Computed values

| formula | space group | method | result |
|---|---|---|---|
| ordered In₀.₂₅Al₀.₇₅As | #215 | r²SCAN | avg. Bader vol. (In) 22.3 Å³; avg. Bader vol. (Al) 7.6 Å³; avg. Bader vol. (As) 37.0 Å³ |
| SnIr₄La₂Si₃ | #115 | r²SCAN | avg. Bader vol. (La) 19.7 Å³; avg. Bader vol. (Ir) 23.0 Å³; avg. Bader vol. (Sn) 16.7 Å³; avg. Bader vol. (Si) 12.5 Å³ |
| Nb₂TaS₆ | #12 | r2SCAN+rVV10 | avg. Bader vol. (Ta) 11.8 Å³; avg. Bader vol. (Nb) 12.3 Å³; avg. Bader vol. (S) 24.0 Å³ |
| Al₉Pt₂Ca | #141 | r²SCAN | avg. Bader vol. (Ca) 14.5 Å³; avg. Bader vol. (Pt) 35.4 Å³; avg. Bader vol. (Al) 13.1 Å³ |
| Pd6ZnSb | P4/mmm | r²SCAN | avg. Bader vol. (Pd) 15.8 Å³; avg. Bader vol. (Zn) 11.6 Å³; avg. Bader vol. (Sb) 16.4 Å³ |
| AlZnNi₆ | #187 | r²SCAN | avg. Bader vol. (Ni) 12.1 Å³; avg. Bader vol. (Zn) 10.4 Å³; avg. Bader vol. (Al) 5.2 Å³ |
| Ti6ZnGa2 | C2/m | r²SCAN | avg. Bader vol. (Ti) 14.4 Å³; avg. Bader vol. (Zn) 18.2 Å³; avg. Bader vol. (Ga) 21.3 Å³ |
| BaH₂Br₄ | #43 | r2SCAN+rVV10 | avg. Bader vol. (Ba) 28.1 Å³; avg. Bader vol. (H) 4.0 Å³; avg. Bader vol. (Br) 38.2 Å³ |
| Cu₅Si (pentacopper silicide) | #65 | r²SCAN | avg. Bader vol. (Cu) 11.3 Å³; avg. Bader vol. (Si) 13.0 Å³ |
| AlNb₆Sb | #200 | r²SCAN | avg. Bader vol. (Nb) 17.6 Å³; avg. Bader vol. (Al) 14.7 Å³; avg. Bader vol. (Sb) 23.4 Å³ |
| CuCa₃ | #63 | r2SCAN+rVV10 | avg. Bader vol. (Ca) 22.3 Å³; avg. Bader vol. (Cu) 61.9 Å³ |
| Al₂Ca₈Ge | #71 | r²SCAN | avg. Bader vol. (Ca) 18.7 Å³; avg. Bader vol. (Al) 65.6 Å³; avg. Bader vol. (Ge) 58.1 Å³ |
| GaZrSc₂O | #123 | r²SCAN | avg. Bader vol. (Sc) 12.1 Å³; avg. Bader vol. (Zr) 17.9 Å³; avg. Bader vol. (Ga) 30.1 Å³; avg. Bader vol. (O) 10.9 Å³ |
| Ru₂SrGe₂B | #123 | r²SCAN | avg. Bader vol. (Sr) 17.2 Å³; avg. Bader vol. (Ru) 17.1 Å³; avg. Bader vol. (Ge) 19.3 Å³; avg. Bader vol. (B) 9.1 Å³ |
| Ba2CeTaO6 | C2/m | r2SCAN+U | avg. Bader vol. (Ba) 23.6 Å³; avg. Bader vol. (Ce) 17.0 Å³; avg. Bader vol. (Ta) 9.0 Å³; avg. Bader vol. (O) 14.4 Å³ |
| Al₂PtRhLa | #129 | r²SCAN | avg. Bader vol. (La) 21.0 Å³; avg. Bader vol. (Rh) 24.8 Å³; avg. Bader vol. (Pt) 34.5 Å³; avg. Bader vol. (Al) 7.6 Å³ |
| YFe₂CmO₆ | #26 | r2SCAN+U | avg. Bader vol. (Y) 12.2 Å³; avg. Bader vol. (Fe) 7.4 Å³; mean atomic basin volume of curium from Bader analysis 16.2 Å³; avg. Bader vol. (O) 12.1 Å³ |
| AlCuBi₂S₅ | #36 | r²SCAN | avg. Bader vol. (Bi) 23.6 Å³; avg. Bader vol. (Cu) 15.1 Å³; avg. Bader vol. (Al) 5.1 Å³; avg. Bader vol. (S) 26.2 Å³ |
| BiLiK₂Cl₆ | #14 | r2SCAN+rVV10 | avg. Bader vol. (K) 21.0 Å³; avg. Bader vol. (Li) 3.8 Å³; avg. Bader vol. (Bi) 19.9 Å³; avg. Bader vol. (Cl) 33.1 Å³ |
| Ti2CoRh | Fm-3m | r²SCAN | avg. Bader vol. (Ti) 9.7 Å³; avg. Bader vol. (Co) 15.7 Å³; avg. Bader vol. (Rh) 21.5 Å³ |
| ScCuTlS₃ | #11 | r²SCAN | avg. Bader vol. (Tl) 29.1 Å³; avg. Bader vol. (Cu) 11.9 Å³; avg. Bader vol. (Sc) 10.1 Å³; avg. Bader vol. (S) 27.2 Å³ |
| GaAuPd₄ | #65 | r²SCAN | avg. Bader vol. (Pd) 15.7 Å³; avg. Bader vol. (Au) 17.0 Å³; avg. Bader vol. (Ga) 11.8 Å³ |
| In₇AgSr₂ | #115 | r²SCAN | avg. Bader vol. (Sr) 22.3 Å³; avg. Bader vol. (Ag) 26.4 Å³; avg. Bader vol. (In) 29.7 Å³ |
| WNb₄Ta₂ | #2 | r²SCAN | avg. Bader vol. (Ta) 17.9 Å³; avg. Bader vol. (Nb) 16.9 Å³; avg. Bader vol. (W) 20.1 Å³ |